Simulation summary

| Compound | Space group | System | Method | Remark | Result |
|---|---|---|---|---|---|
| Ti2RhPd | P4/mmm | - | r2SCAN | - | states at the Fermi level 0.81 per eV per atom |
| Ba3MgSn | P21/c | - | r2SCAN | - | field gradient Vzz (Mg) 0.80 ×10²¹ V/m²; field gradient's asymmetry (Mg) 0.62; quadrupole coupling size (Mg) 3.86 MHz; highest NQR line (Mg) 1.09 MHz; field gradient Vzz (Sn) 4.65 ×10²¹ V/m²; field gradient's asymmetry (Sn) 0.64 |
| Ca2CeN2 | R-3m | - | r2SCAN+rVV10 | - | field gradient Vzz (Ca) -1.48 ×10²¹ V/m²; field gradient's asymmetry (Ca) 0.00; quadrupole coupling size (Ca) 1.46 MHz; highest NQR line (Ca) 0.312 MHz; field gradient Vzz (N) 0.60 ×10²¹ V/m²; field gradient's asymmetry (N) 0.00 |
| Pr(SO4)Cl | P2_1/c | absolute temperature 300 K | r2SCAN | - | frequency below which heat is carried (50%) 47 cm-1; frequency below which heat is carried (90%) 205 cm-1 |
| HfZr9Sn2 | P4/mmm | Mössbauer hyperfine parameters of 119Sn | r2SCAN | - | isomer shift against CaSnO3 or SnO2 (Sn) 1.49 mm/s; quadrupole splitting (Sn) -0.02 mm/s; field gradient Vzz (Sn) 0.30 ×10²¹ V/m²; field gradient's asymmetry (Sn) 0.00 |
| Hf3Zr3GeBi2 | P-6 | (1+1) SL | PET-MAD-S 1.6 (machine-learned potential) | - | elastic constant C44 57.74 GPa; highest zone-centre vibration of the computed cell 232.0 cm⁻¹; Poisson's ratio (Hill average) 0.329; longitudinal speed of sound in a polycrystal 3.813 km/s; transverse speed of sound in a polycrystal 1.927 km/s; elastic Debye temperature 227.5 K |
| BeZnGe2As4 | I-4 | - | r2SCAN with spin–orbit coupling | The undoped crystal's own electrons and holes change the coefficient by 10 μV/K or more up to 10¹⁸ per cm³ at 900 K, and the second set's often at heavier doping and lower temperature too. Those values hang on the gap, and on giving electrons and holes the same relaxation time. r2SCAN usually makes a gap too narrow. HSE06 gives these bands a gap of 1.20 eV | undoped Seebeck coefficient with scattering by density of states (600 K) -317 μV/K; undoped Seebeck coefficient with scattering by density of states (900 K) -163 μV/K |
| InTi4N3 | P63/mmc | - | r2SCAN | - | resistivity at 300 K 67.0 μΩ cm |
| Ba2AsTaO6 | Fm-3m | - | PBEsol | without LO-TO splitting | highest zone-center phonon frequency 774 cm⁻¹ |
| α-SnSe | Pnma | +0.8% uniaxial strain along [100] | r2SCAN+rVV10 | - | longest distance from Se to its first shell of neighbours 2.775 Å; mean transverse strain -0.173 % |
| Pd5InAs(001) | P4/mmm | - | r2SCAN | - | adsorption energy of whole H2S in r2SCAN -0.51 eV |
| ZrGeO4 | I4_1/amd | electrons in the conduction band | HSE06 with spin–orbit coupling | - | highest power factor over relaxation time (300 K) 7.7 ×10¹⁰ W/(m K² s); highest power factor over relaxation time (600 K) 25 ×10¹⁰ W/(m K² s); highest power factor over relaxation time (900 K) 43 ×10¹⁰ W/(m K² s) |